compound	symmetry	case	method	result
MnCu4Sn	F-43m	double counting: fixed, bands: r2scan, kelvin: 600	r2SCAN+DMFT at 600 K with a fixed double counting	magnetic-ion contribution to the states at the poorer edge of the DMFT gap (0 if there is no gap or a wide band sets it) 0.00 %; average long-lived magnetic moment of the Mn atoms from DMFT 3.78 μ_B
Nb8Co4C9	C2/m, no. 12	double counting: fixed, bands: pbesol, kelvin: 600	PBEsol+DMFT at 600 K with a fixed double counting	magnetic-ion contribution to the states at the poorer edge of the DMFT gap (0 if there is no gap or a wide band sets it) 0.00 %
Cu2NiSnS4	Fmm2	double counting: fixed, bands: r2scan, kelvin: 600	r2SCAN+DMFT at 600 K with a fixed double counting	magnetic-ion contribution to the states at the poorer edge of the DMFT gap (0 if there is no gap or a wide band sets it) 0.00 %
FeIr7	Fm-3m, no. 225	double counting: fixed, kelvin: 600	r2SCAN+DMFT at 600 K with a fixed double counting	magnetic-ion contribution to the states at the poorer edge of the DMFT gap (0 if there is no gap or a wide band sets it) 0.00 %
Fe2PdSe3	Cmme, no. 67	double counting: fixed, kelvin: 600	PBEsol+DMFT at 600 K with a fixed double counting	magnetic-ion contribution to the states at the poorer edge of the DMFT gap (0 if there is no gap or a wide band sets it) 0.00 %
orthorhombic CuGeO3	Pmma	double counting: following, bands: r2scan, kelvin: 600	r2SCAN+DMFT at 600 K	magnetic-ion contribution to the states at the poorer edge of the DMFT gap (0 if there is no gap or a wide band sets it) 47 %
Li2CoNi6Ga3	I4/mmm, no. 139	double counting: fixed, bands: r2scan, kelvin: 600	r2SCAN+DMFT at 600 K with a fixed double counting	magnetic-ion contribution to the states at the poorer edge of the DMFT gap (0 if there is no gap or a wide band sets it) 0.00 %
MnAg2Au2	C2/m, no. 12	double counting: fixed, bands: r2scan, kelvin: 600	r2SCAN+DMFT at 600 K with a fixed double counting	magnetic-ion contribution to the states at the poorer edge of the DMFT gap (0 if there is no gap or a wide band sets it) 0.00 %; average long-lived magnetic moment of the Mn atoms from DMFT 3.86 μ_B
CaYCo2C2	P-4m2, no. 115	double counting: fixed, bands: r2scan, kelvin: 600	r2SCAN+DMFT at 600 K with a fixed double counting	magnetic-ion contribution to the states at the poorer edge of the DMFT gap (0 if there is no gap or a wide band sets it) 0.00 %
NiPd6Tl	P4/mmm, no. 123	double counting: fixed, bands: r2scan, kelvin: 600	r2SCAN+DMFT at 600 K with a fixed double counting	magnetic-ion contribution to the states at the poorer edge of the DMFT gap (0 if there is no gap or a wide band sets it) 0.00 %
Zr6MnSb2	P-62m, no. 189	double counting: fixed, kelvin: 600	PBEsol+DMFT at 600 K with a fixed double counting	magnetic-ion contribution to the states at the poorer edge of the DMFT gap (0 if there is no gap or a wide band sets it) 0.00 %; average long-lived magnetic moment of the Mn atoms from DMFT 1.10 μ_B
Mn3GeC	Cmcm, no. 63	double counting: fixed, bands: r2scan, kelvin: 600	r2SCAN+DMFT at 600 K with a fixed double counting	magnetic-ion contribution to the states at the poorer edge of the DMFT gap (0 if there is no gap or a wide band sets it) 0.00 %
MnFeIn2	P4/mmm, no. 123	-	PBEsol+DMFT at 600 K with a fixed double counting	magnetic-ion contribution to the states at the poorer edge of the DMFT gap (0 if there is no gap or a wide band sets it) 0.00 %; average long-lived magnetic moment of the Mn atoms from DMFT 3.41 μ_B
Fe4CoAl4Si	Pm, no. 6	double counting: fixed, bands: pbesol, kelvin: 600	PBEsol+DMFT at 600 K with a fixed double counting	magnetic-ion contribution to the states at the poorer edge of the DMFT gap (0 if there is no gap or a wide band sets it) 0.00 %
VO	Pmmn	double counting: following, bands: pbesol, kelvin: 600	PBEsol+DMFT at 600 K	magnetic-ion contribution to the states at the poorer edge of the DMFT gap (0 if there is no gap or a wide band sets it) 92 %
Ni3IrSb8	P2/m, no. 10	-	r2SCAN+DMFT at 600 K with a fixed double counting	magnetic-ion contribution to the states at the poorer edge of the DMFT gap (0 if there is no gap or a wide band sets it) 0.00 %
monoclinic Cr5Te8	C2/m, no. 12	-	PBEsol+DMFT at 600 K with a fixed double counting	magnetic-ion contribution to the states at the poorer edge of the DMFT gap (0 if there is no gap or a wide band sets it) 0.00 %
Ti2Mn3Ge	P63/mmc, no. 194	double counting: fixed, bands: pbesol, kelvin: 600	PBEsol+DMFT at 600 K with a fixed double counting	magnetic-ion contribution to the states at the poorer edge of the DMFT gap (0 if there is no gap or a wide band sets it) 0.00 %
L12 FePd3	-	-	r2SCAN+DMFT at 600 K with a fixed double counting	magnetic-ion contribution to the states at the poorer edge of the DMFT gap (0 if there is no gap or a wide band sets it) 0.00 %
Ti3Ge	I-4, no. 82	u: 4.1, double counting: fixed, bands: r2scan, kelvin: 600	r2SCAN+DMFT at 600 K with U = 4.1 eV and a fixed double counting	magnetic-ion contribution to the states at the poorer edge of the DMFT gap (0 if there is no gap or a wide band sets it) 0.00 %
NiRuCl6	R-3, no. 148	u: 6.5, double counting: following, kelvin: 600	PBEsol+DMFT at 600 K with U = 6.5 eV	magnetic-ion contribution to the states at the poorer edge of the DMFT gap (0 if there is no gap or a wide band sets it) 60 %
NaCu2ScF8	I422, no. 97	double counting: following, bands: r2scan, kelvin: 600	r2SCAN+DMFT at 600 K	magnetic-ion contribution to the states at the poorer edge of the DMFT gap (0 if there is no gap or a wide band sets it) 74 %
Mo2MnB2	P4/mbm, no. 127	-	r2SCAN+DMFT at 600 K with a fixed double counting	magnetic-ion contribution to the states at the poorer edge of the DMFT gap (0 if there is no gap or a wide band sets it) 0.00 %; average long-lived magnetic moment of the Mn atoms from DMFT 1.84 μ_B
Co6GaGe	P-6m2, no. 187	double counting: fixed, bands: pbesol, kelvin: 600	PBEsol+DMFT at 600 K with a fixed double counting	magnetic-ion contribution to the states at the poorer edge of the DMFT gap (0 if there is no gap or a wide band sets it) 0.00 %
NbFe4Al7	P4/mmm	double counting: fixed, bands: pbesol, kelvin: 600	PBEsol+DMFT at 600 K with a fixed double counting	magnetic-ion contribution to the states at the poorer edge of the DMFT gap (0 if there is no gap or a wide band sets it) 0.00 %
Lu2Co3Ru	P63/mmc	double counting: fixed, kelvin: 600	PBEsol+DMFT at 600 K with a fixed double counting	magnetic-ion contribution to the states at the poorer edge of the DMFT gap (0 if there is no gap or a wide band sets it) 0.00 %
ScMoFeRu3Ga2	Cmme, no. 67	double counting: fixed, bands: pbesol, kelvin: 600	PBEsol+DMFT at 600 K with a fixed double counting	magnetic-ion contribution to the states at the poorer edge of the DMFT gap (0 if there is no gap or a wide band sets it) 0.00 %
BiNi2ScO6	R3	-	r2SCAN+DMFT at 600 K	magnetic-ion contribution to the states at the poorer edge of the DMFT gap (0 if there is no gap or a wide band sets it) 4 %
Ta2MoFe6	I41/amd, no. 141	double counting: fixed, bands: pbesol, kelvin: 600	PBEsol+DMFT at 600 K with a fixed double counting	magnetic-ion contribution to the states at the poorer edge of the DMFT gap (0 if there is no gap or a wide band sets it) 0.00 %
Heusler Co2FeGe	Fm-3m, no. 225	j: 0.4, double counting: fixed, bands: pbesol, kelvin: 600	PBEsol+DMFT at 600 K with J = 0.4 eV and a fixed double counting	magnetic-ion contribution to the states at the poorer edge of the DMFT gap (0 if there is no gap or a wide band sets it) 0.00 %
C14 NbCo2	P63/mmc	-	PBEsol+DMFT at 600 K with a fixed double counting	magnetic-ion contribution to the states at the poorer edge of the DMFT gap (0 if there is no gap or a wide band sets it) 0.00 %
Sr7LaSc2V6O24	C2/m, no. 12	double counting: following, bands: r2scan, kelvin: 600	r2SCAN+DMFT at 600 K	magnetic-ion contribution to the states at the poorer edge of the DMFT gap (0 if there is no gap or a wide band sets it) 0.00 %